Computed values

When CoO$_{6}$Sr$_{2}$Ti (space group Fm$\bar{3}$m) is calculated with r2SCAN+U, the mean Bader charge (Sr) is 1.62 e, the mean Bader charge (Co) is 1.73 e, the mean Bader charge (Ti) is 2.34 e and the mean Bader charge (O) is -1.22 e.
When Ba$_{2}$CuSi$_{3}$ (space group Fmmm) is calculated with SevenNet-0 (machine-learned potential), the shear modulus (Hill average) is 19.91 GPa, the Young's modulus (Hill average) is 52.50 GPa, the Poisson's ratio (Hill average) is 0.318, the longitudinal speed of sound in a polycrystal is 4.030 km/s, the transverse speed of sound in a polycrystal is 2.081 km/s and the elastic Debye temperature is 235.9 K.
We ran DFT-r2SCAN on CaAl$_{2}$O$_{4}$ (monocalcium aluminate) (space group P2$_{1}$/m) (at a temperature of 600 K) and found that its cubic forces at classical thermal displacements percent of harmonic is 15, its four phonon percent of heat carrying phonons scattering is 7 and its tunnelling percent of conductivity is 11.
When Ti$_{13}$Zr$_{3}$ (space group Amm2) is calculated with DFT-r2SCAN, the permittivity at 633 nm (ε1) is -1.8 and the permittivity at 633 nm (ε2) is 31.
When BaIn$_{2}$LaMg$_{2}$ (space group P$\bar{3}$m1) is calculated with DFT-r2SCAN, the nearest neighbours (Mg–In) is 2.97 Å, the nearest neighbours (La–Mg) is 3.37 Å and the nearest neighbours (Ba–In) is 3.88 Å.
When Tl2BrCl (space group P4/mmm) is calculated with r2SCAN+rVV10, the mean electron mass is 0.37 m_e.
When Nb on the W site (NbW) in Li$_{4}$O$_{5}$W (space group P$\bar{1}$) is calculated with r2SCAN with HSE06 band edges, the zero phonon line (electron capture at charge 0) is 3.61 eV, the relaxation energy (electron capture at charge 0) is 1.47 eV, the mean phonon energy (electron capture at charge 0) is 61 meV, the lower bound on the Huang Rhys factor (electron capture at charge 0) is 24.2, the classical barrier to nonradiative capture (electron capture at charge 0) is 0.78 eV and the emission peak if radiative (electron capture at charge 0) is 2.14 eV.
We ran DFT-r2SCAN on Al$_{6}$Ga$_{12}$Ge (space group R$\bar{3}$) and found that its permittivity at 633 nm (ε1) is -34 and its permittivity at 633 nm (ε2) is 25.
We ran r2SCAN+rVV10 on InScTe$_{3}$ (space group Cmc2$_{1}$) and found that its elastic constant (C44) is 5.3 GPa, its elastic constant (C55) is 20.5 GPa and its elastic constant (C66) is 14.0 GPa.
We ran r2SCAN with HSE06 band edges on N on S's site in AgGaSiS4 (space group I-4) (in the growth that favours it most) (remark: further charges may be stable) and found that its formation energy with Fermi level in mid gap is 2.06 eV.
We ran perturbation theory (r2SCAN) on ZrNF (zirconium nitride fluoride) (space group P2$_{1}$/c) and found that its electronic permittivity, as AMSET was given it is 5.6.
When Zr3TiS8 (space group R-3m) (at 4 GPa) is calculated with PET-MAD-S 1.6+D3(BJ) (machine-learned potential), the volume is 20 Å³/atom.
We ran HSE06+D3(BJ) on S substituting for I in NbSe2IBr (space group P-1) (1 in 6) and found that its substitution energy is 1.1 eV.
We ran HLE17 on BaO$_{6}$Sr$_{5}$ (space group C2/m) (remark: doubtful) and found that its mean electron mass is 0.59 m_e.
We ran PET-OMat-S+D3(BJ) (machine-learned potential) on CaAgSeI (space group R-3m) (remark: without LO-TO splitting) and found that its top optical phonon is 234 cm-1.
We ran r2SCAN+rVV10 on BCa$_{2}$Rh (space group R3m) and found that its plasma frequency is 4.42 eV, its rms Fermi velocity is 5.57 ×10⁵ m/s, its resistivity times mean free path is 15.0 ×10⁻¹⁶ Ω m², its lowest plasma frequency is 2.49 eV, its highest plasma frequency is 5.11 eV and its resistivity times mean free path along best axis is 11.6 ×10⁻¹⁶ Ω m².
When Ag2GeHgS4 (orthorhombic) is measured, the density is 5.629 g/cm³ (calculated from X-ray cell). When wurtz-stannite Ag$_{2}$GeHgS$_{4}$ is calculated with DFT-HSE06, the calculated least direct gap is 1.35 eV, the calculated band gap with spin-orbit coupling is 1.34 eV, the density is 5.48 g/cm³ and the energy above competing phases is -12 meV/atom.
When SrBi2O6 (space group P-31m) is calculated with B3LYP, the energy of formation is -1.4 eV/atom.
We ran DFT-HSE06 on Cl$_{8}$MnPbSr$_{2}$ (space group P2/m) and found that its sizes of the largest moments within atomic spheres (Mn) is 4.53 μB.
We ran r2SCAN+rVV10 with HSE06 band edges on S on the N site (SN) in ThNBr (thorium nitride bromide) (space group P4/nmm) (growth conditions giving the lowest defect formation energy) and found that its formation energy with Fermi level in mid gap is 0.92 eV.
When Al$_{2}$GeTe$_{4}$ (space group I$\bar{4}$) is calculated with r2SCAN+rVV10, the hole mass (in the ab plane) is 0.36 m_e and the hole mass (along c) is 2.3 m_e.
When Cs$_{2}$I$_{4}$Pb (space group C2/m) is calculated with r2SCAN+rVV10, the nearest neighbours (Pb–I) is 3.22 Å and the nearest neighbours (Cs–I) is 3.84 Å.
We ran DFT-r2SCAN on Ag$_{7}$Al$_{2}$Sr$_{3}$ (space group R$\bar{3}$m) and found that its energy of formation is -0.2 eV/atom.
When Pd$_{3}$Pt$_{2}$Rh (space group P4/mmm) is calculated with DFT-r2SCAN, the mean field temperature is 709 K and the Curie Weiss temperature is 640 K.
We ran DFT-r2SCAN on Cs$_{3}$Po$_{2}$Se$_{2}$Ta (space group Fmm2) and found that its lowest optical phonon at the zone centre (negative if imaginary) is 25.85 cm⁻¹, its mean electronic relative permittivity is 4.038 and its long-wavelength refractive index (mean over directions) is 2.010.
When Bi$_{4}$GeSTe$_{6}$ (space group P$\bar{3}$m1) is calculated with HSE06+SOC, the undoped conductivity over relaxation time (a, 300 K) is 0.30 ×10¹⁸ per Ω m s, the undoped conductivity over relaxation time (a, 600 K) is 1.5 ×10¹⁸ per Ω m s and the undoped conductivity over relaxation time (a, 900 K) is 3.5 ×10¹⁸ per Ω m s.
When AlIn$_{4}$N$_{5}$ (space group R3m) is calculated with DFT-PBEsol (remark: without LO-TO splitting), the top optical phonon is 736 cm-1.
When TaV6Mo5 (space group Cmmm) is calculated with DFT-r2SCAN, the interband ε2 (0.5 eV) is 84, the interband ε2 (0.75 eV) is 38, the interband ε2 (1 eV) is 28, the interband ε2 (1.25 eV) is 26, the interband ε2 (1.5 eV) is 27 and the interband ε2 (2 eV) is 28.
We ran r2SCAN+U on Cu$_{2}$K$_{2}$O$_{6}$Os (space group R$\bar{3}$m) and found that its mean Bader basin volume (K) is 18.1 Å³, its mean Bader basin volume (Cu) is 13.1 Å³, its mean Bader basin volume (Os) is 9.1 Å³ and its mean Bader basin volume (O) is 13.7 Å³.
When Hf2SSeTe2 (space group Pmm2) is calculated with DFT-PBEsol, the volume is 28 Å³/atom.
We ran r2SCAN+rVV10 on Li2TlSbBr6 (space group R-3) and found that its field gradient Vzz (Li) is 0.00 ×10²¹ V/m², its field gradient Vzz (Tl) is -8.58 ×10²¹ V/m², its field gradient's asymmetry (Tl) is 0.00, its field gradient Vzz (Sb) is 0.69 ×10²¹ V/m², its field gradient's asymmetry (Sb) is 0.00 and its quadrupole coupling size (Sb) is 9.09 MHz.
When Bi$_{2}$Sb$_{2}$Sc$_{2}$Se$_{9}$ (space group Cm) is calculated with r2SCAN+D3(BJ), the energy of formation is -0.9 eV/atom.